DFT results

Compound; Symmetry; Case; Method; Calculated E_gap [eV]; measured
Ba-Au-Bi compound BaAu2Bi2; P2_1/m, #11; -; PBE; 0.0; -
TlBiMo2O8 (thallium bismuth molybdenum oxide); Pccm, #49; -; an optimally tuned hybrid with spin-orbit coupling; 3.4; -
NaNCO; R3m, #160; -1% biaxial strain in the (0001) plane; PBE; 4.6; -
2H-molybdenum ditelluride; P6_3/mmc, #194; -; r2SCAN; 1.1; band gap = 1.0 eV (indirect, bulk)
Pb5S4Te; R-3m, #166; (11-20) facet, 8.6 Å film; optB86b-vdW; 1.2; -
Nb4Ru2CN; P-3m1, #164; -; r2SCAN; 0.0; -
LiGaSi; F-43m; -; HSE06; 0.5; -
corundum V2O3; R-3c; -; revTPSS; 0.0; V2O3 (phase not stated): band gap = 0.6 eV (approximate, insulating phase below about 150 K)
ZrGe2TeF6; Amm2, #38; -; HSE06; 2.6; -
SrGaSnH (strontium gallium tin hydride); P3m1, #156; -; r2SCAN; 0.8; -
Br2ClF; P21/m; -; HSE06; 3.2; -
Li3Be2I7 (lithium beryllium iodide); C2/m, #12; -; HSE06; 4.5; -
Sr4NI5; C2/m, #12; -; r2SCAN; 2.5; -
ZnSiN2 (zinc silicon nitride); P3m1, #156; -; SCAN; 1.1; -
Cs2NaInF6 (cesium sodium indium fluoride); Fm-3m, #225; -; PBEsol; 5.6; -
Na-Ca-Bi compound NaCaBi; P4/nmm, #129; -; r²SCAN+rVV10; 1.1; -